DFT results

According to r2SCAN, the 99Ru Mössbauer spectrum of Nb2VRu3 in P4/mmm, tetragonal has a mean isomer shift δ with respect to metallic ruthenium of 0.07 mm/s. According to LDA, Ga3AlAs2Sb2 in R3m, rhombohedral (uniaxial ε_[1-100] = +2%, ε⊥ = 0) has a ΔE vs. the undeformed cell of 3.252 meV per atom and an axial stress under uniaxial loading (tensile positive) of 2.102 GPa. At the HSE06 level, Sr2MgGe2O7 in P-421m shows a calculated min. direct gap of 5.58 eV and a calculated electronic band gap Eg with SOC included of 5.49 eV. At the r2SCAN level, Ho6Ni2Ga in Immm shows a shear modulus of elasticity of 26.3 GPa, an E-modulus of 69.3 GPa, a Poisson ratio of 0.32, a crystallographic density Dx of 9.14 g/cm³, a bulk modulus of 63.7 GPa and a universal anisotropy of 0.19. According to HSE06, Ta3S5 in P1 has a calculated electronic band gap Eg with SOC included of 0.00 eV. According to r2SCAN, Zn3MnSe4 in I-42m, tetragonal has a specific heat capacity at constant volume cV (T = 298 K) of 0.334 J/g·K. According to r2SCAN, Ca4ClF7 in Pm, monoclinic has a volume per atom of 15.3 Å^3/atom. According to PET-OMat-S (machine-learned potential), CdTi4SnC2 in P-6m2, hexagonal has a compression modulus of 120 GPa. At the r2SCAN level, RbNpTiO5 in C2/c, monoclinic shows a ΔHf of -3.06 eV/atom. According to r²SCAN+rVV10, Cs2PuI4Br2 in C2/m, monoclinic has a mh* along b of 1.1 m_e, a hole effective mass at 17° from the c axis of 6.0 m_e and a hole effective mass at 17° from the normal to the bc plane of 22 m_e. According to r²SCAN+rVV10, BaSnS2 in Pm (at 300 K) has a phonon frequency below which 50% of the heat is carried for a grain size of 100 nm of 58 cm⁻¹ and a phonon frequency below which 90% of the heat is carried for a grain size of 100 nm of 155 cm⁻¹. At the r²SCAN+rVV10 level, LiAlP2Se6 in C2, monoclinic shows a CBM effective mass of 0.94 m_e. At the r2SCAN level, Sc4As2SeS in P2/m, monoclinic shows an elastic modulus c46 of 18.4 GPa. At the r²SCAN+rVV10 with HSE06 band edges level, a tellurium dopant on an antimony site in anti-Ruddlesden-Popper Ca4Sb2O (growth conditions most conducive to defect formation) (remark: further charges may be stable) shows a charge-state +1 formation energy (EF at the VB maximum) of -1.15 eV and a charge-state 0 formation energy (EF at the VB maximum) of 0.39 eV. According to HSE06, Sr2PbZrO6 in P21/c, monoclinic has a calculated min. direct gap of 4.07 eV, a calculated electronic band gap Eg with SOC included of 3.78 eV and a calculated minimum direct band gap with spin-orbit coupling of 4.09 eV. At the r2SCAN level, SrEr2S4 in Pnma (at 300 K) shows a single-grain lattice thermal conductivity κl (a axis, 100 nm grain) of 1.1 W/m·K, a lattice thermal conductivity along the b axis within a single 100 nm grain of 2.9 W/m·K and a c-axis lattice thermal conductivity of a single 100 nm grain of 1.4 W/m·K. According to r2SCAN, Nb10Mo in C2/m, monoclinic (under 8 GPa) has a calculated energy gap of 0.00 eV. According to r2SCAN, YNiPt2 in P4/mmm, tetragonal has an elastic modulus c11 of 241 GPa, an elastic modulus c12 of 118 GPa, an elastic modulus c13 of 131 GPa, an elastic modulus c33 of 258 GPa, an elastic modulus c44 of 82.9 GPa and an elastic modulus c66 of 96.5 GPa. According to LDA, a sheet of Hf3TiS8 in R-3m (3 layers) has a surface electron affinity (EA) of 5.82 eV. According to r2SCAN, ZrRh4Zn2Al in P4/mmm, tetragonal has a ρλ figure of merit along the worst transport axis of 21.1 ×10⁻¹⁶ Ω m². At the r2SCAN level, Mg3PdIn3Ge2 in P-62m, hexagonal (remark: metallic, and in good metals electrons carry most of the heat) shows a Pugh's ratio B/G of 2.70, a longitudinal sound velocity of 4.09 km s⁻¹, a speed of sound (transverse waves) of 2.04 km s⁻¹, a mean acoustic wave velocity of 2.28 km s⁻¹, a θD of 248 K and a lower limit of lattice thermal conductivity of 0.61 W/m·K. According to PET-OMat-S (machine-learned potential), AlB6P7 in R3, rhombohedral (remark: without LO-TO splitting) has a maximum zone-center phonon frequency (no LO-TO splitting) of 756 cm⁻¹. At the r2SCAN level, Zr3As2 in Pnma, orthorhombic shows an average interband ε₂ between 800 and 2500 nm of 33. At the PET-OMat-S (machine-learned potential) level, a phosphorus dopant on a bismuth site in Pd3AuBi2Sb6 in R-3, rhombohedral (1-in-8 replacement) shows a substitutional energy of -0.07 eV.